HfRuAl3 (Pm-3m) | r²SCAN | Bader partial charge averaged over Hf sites: 1.26 e | Bader partial charge averaged over Ru sites: -4.29 e | Bader partial charge averaged over Al sites: 1.01 e
HfZrSi (Ima2) | r²SCAN | Bader partial charge averaged over Hf sites: 0.69 e | Bader partial charge averaged over Zr sites: 0.98 e | Bader partial charge averaged over Si sites: -1.66 e
BaFeAl3 (Pm-3m) | r²SCAN | Bader partial charge averaged over Ba sites: 0.94 e | Bader partial charge averaged over Fe sites: -3.56 e | Bader partial charge averaged over Al sites: 0.87 e
Cu5As (P-62m) | r²SCAN | Bader partial charge averaged over Cu sites: 0.08 e | Bader partial charge averaged over As sites: -0.38 e
Ni5Zn6 (Immm) | r²SCAN | Bader partial charge averaged over Ni sites: -0.27 e | Bader partial charge averaged over Zn sites: 0.23 e
C7H14CdN2O11P2 (P-1) | r2SCAN+rVV10 | Bader partial charge averaged over N sites: -1.34 e | Bader partial charge averaged over H sites: 0.48 e | Bader partial charge averaged over Cd sites: 1.44 e | Bader partial charge averaged over C sites: 0.36 e | Bader partial charge averaged over P sites: 3.65 e | Bader partial charge averaged over O sites: -1.39 e
BaCoRuO6 (P312) | r2SCAN+U | Bader partial charge averaged over Ba sites: 1.71 e | Bader partial charge averaged over Co sites: 1.59 e | Bader partial charge averaged over Ru sites: 2.31 e | Bader partial charge averaged over O sites: -0.93 e
Cu2Ge (P-62m) | r²SCAN | Bader partial charge averaged over Cu sites: 0.10 e | Bader partial charge averaged over Ge sites: -0.19 e
Ba2CuGa7 (P-4m2) | r²SCAN | Bader partial charge averaged over Ba sites: 1.20 e | Bader partial charge averaged over Cu sites: -0.32 e | Bader partial charge averaged over Ga sites: -0.30 e
YFeAl3 (Pnma) | r²SCAN | Bader partial charge averaged over Y sites: 1.49 e | Bader partial charge averaged over Fe sites: -3.33 e | Bader partial charge averaged over Al sites: 0.61 e
BaBi2O4 (R-3m) | r2SCAN+rVV10 | Bader partial charge averaged over Ba sites: 1.60 e | Bader partial charge averaged over Bi sites: 1.75 e | Bader partial charge averaged over O sites: -1.28 e
Y2ScCu6 (P6/mmm) | r²SCAN | Bader partial charge averaged over Y sites: 1.65 e | Bader partial charge averaged over Sc sites: 1.61 e | Bader partial charge averaged over Cu sites: -0.82 e
Ba2SrRhO6 (Fm-3m) | r²SCAN | Bader partial charge averaged over Ba sites: 1.61 e | Bader partial charge averaged over Sr sites: 1.56 e | Bader partial charge averaged over Rh sites: 2.05 e | Bader partial charge averaged over O sites: -1.14 e
Yb2GeS4 (P21/m) | r²SCAN | Bader partial charge averaged over Yb sites: 1.58 e | Bader partial charge averaged over Ge sites: 1.36 e | Bader partial charge averaged over S sites: -1.13 e
Hf2Zn2Al (P4/mbm) | r²SCAN | Bader partial charge averaged over Hf sites: 1.32 e | Bader partial charge averaged over Zn sites: -1.62 e | Bader partial charge averaged over Al sites: 0.59 e
Rb4TlLa3S8 (R-3m) | r2SCAN+rVV10 | Bader partial charge averaged over Rb sites: 0.80 e | Bader partial charge averaged over Tl sites: 1.03 e | Bader partial charge averaged over La sites: 1.93 e | Bader partial charge averaged over S sites: -1.25 e